First-principles data

We ran r2SCAN on B1 PbS and found that its unit-cell volume (Z = 4) is 213.3 Å³.
We ran SevenNet-0+D3(BJ) (machine-learned potential) on YNbO4 [P2/c] and found that its unit-cell volume (12 atoms) is 148.9 Å³.
When CdCuAgSiS$_{4}$ [Pc] is calculated with HSE06+D3, the unit-cell volume is 319.8 Å³ and the number of atoms in the cell is 16.
We ran PET-MAD-S 1.6 (machine-learned potential) on Au$_{2}$Si (gold silicide) [Cmc2$_{1}$] and found that its unit-cell volume is 221.6 Å³, its number of formula units Z is 4 and its volume per atom is 18.47 Å³.
We ran HSE06 on LiAg4 [Immm] and found that its unit-cell volume is 172.8 Å³, its number of formula units Z is 2 and its volume per atom is 17.28 Å³.
We ran SevenNet-0 (machine-learned potential) on ordered Hf$_{0.5}$Ti$_{0.5}$O$_{2}$ [Cmmm] and found that its unit-cell volume is 140.6 Å³, its number of atoms in the cell is 12 and its volume per atom is 11.72 Å³.
When Zn3Ga2Ge3As8 [P-4] is calculated with r2SCAN+rVV10, the unit-cell volume is 357.1 Å³ and the number of atoms in the cell is 16.
When Ti$_{4}$BiSb$_{3}$ (titanium bismuth antimonide) [R3] is calculated with r2SCAN, the unit-cell volume (hexagonal axes, Z = 3) is 482.4 Å³.
We ran PBEsol on intermetallic LaY$_{5}$Bi$_{6}$ [C2/m] and found that its unit-cell volume (24 atoms) is 747.2 Å³.
We ran r2SCAN on LiCo$_{2}$Se$_{2}$ (lithium cobalt selenide) [P$\bar{4}$m2] and found that its unit-cell volume (5 atoms) is 93.40 Å³.
When Y$_{3}$AlO$_{6}$ (yttrium aluminum oxide) [Cmc2$_{1}$] is calculated with r2SCAN+rVV10, the unit-cell volume (Z = 4) is 518.0 Å³.
When CuGaBr$_{4}$ (copper gallium bromide) [P$\bar{4}$2c] is calculated with rev-vdW-DF2, the unit-cell volume is 343.2 Å³ and the number of formula units Z is 2.
We ran PET-OMAD-S+D3(BJ) (machine-learned potential) on Ba4SSe3 [Cmmm] and found that its unit-cell volume is 529.6 Å³ and its number of formula units Z is 2.
We ran PBE on Ba6EuS7 [R-3] and found that its unit-cell volume (hexagonal axes, 42 atoms) is 1347 Å³ and its volume per atom is 32.06 Å³.
When hcp Al [P6$_{3}$/mmc] is calculated with r2SCAN, the unit-cell volume (2 atoms) is 32.06 Å³ and the volume per atom is 16.03 Å³.
When ZnHg$_{3}$S$_{3}$Te [Pm] is calculated with r2SCAN, the unit-cell volume is 212.7 Å³, the number of formula units Z is 1 and the volume per atom is 26.59 Å³.
We ran r2SCAN on NbW9 [P2/m] and found that its unit-cell volume is 160.7 Å³ and its number of atoms in the cell is 10.
We ran BLYP on ordered In$_{0.5}$Al$_{0.5}$P [I$\bar{4}$2d] and found that its unit-cell volume (16 atoms) is 390.4 Å³.
We ran r2SCAN on intermetallic ScFe$_{2}$ [Fd$\bar{3}$m] and found that its unit-cell volume is 349.0 Å³ and its number of atoms in the cell is 24.
We ran r2SCAN on KCo$_{2}$P$_{2}$ (potassium cobalt phosphide) [I4/mmm] and found that its unit-cell volume is 175.1 Å³ and its number of atoms in the cell is 10.
When HfTi2Sn [Pmmm] is calculated with PET-MAD-S 1.6 (machine-learned potential), the unit-cell volume (4 atoms) is 77.79 Å³.
We ran r2SCAN+rVV10 on Tl$_{2}$Na$_{2}$P$_{2}$S$_{6}$ [C2/m] and found that its unit-cell volume (24 atoms) is 604.3 Å³ and its volume per atom is 25.18 Å³.
We ran MACE-MPA-0 (machine-learned potential) on YZr2Co2 [I4/mmm] and found that its unit-cell volume (10 atoms) is 197.1 Å³.
When NaC (sodium carbide) [P$\bar{6}$2m] is calculated with PET-MAD-S 1.6 (machine-learned potential), the unit-cell volume (Z = 6) is 195.9 Å³ and the volume per atom is 16.32 Å³.
When CuMnP$_{2}$O$_{8}$ [P1] is calculated with r2SCAN+U, the unit-cell volume is 410.8 Å³, the number of atoms in the cell is 36 and the volume per atom is 11.41 Å³.
We ran MACE-MPA-0 (machine-learned potential) on SrMg2Ir4Si4 [I-42m] and found that its unit-cell volume is 401.6 Å³ and its number of atoms in the cell is 22.
We ran PBE on Nd$_{2}$NiO$_{4}$ (neodymium nickel oxide) [I4/mmm] (remark: not the ground state) and found that its unit-cell volume is 178.7 Å³, its number of atoms in the cell is 14 and its volume per atom is 12.77 Å³.
When PdSiTe [F-43m] is calculated with r2SCAN-L, the unit-cell volume is 259.6 Å³, the number of formula units Z is 4 and the volume per atom is 21.63 Å³.
When B1 CdO is calculated with TPSS, the unit-cell volume is 106.6 Å³ and the number of atoms in the cell is 8.
When Pt$_{3}$Te$_{8}$ (platinum telluride) [R$\bar{3}$] is calculated with r2SCAN, the unit-cell volume (hexagonal axes) is 860.9 Å³ and the number of formula units Z is 3.
We ran SevenNet-0 (machine-learned potential) on intermetallic AgLaSn [I4/mmm] and found that its unit-cell volume is 332.7 Å³ and its number of atoms in the cell is 12.
We ran GFN1-xTB (tight binding) on B$_{2}$PN [P$\bar{4}$m2] and found that its unit-cell volume (4 atoms) is 35.47 Å³.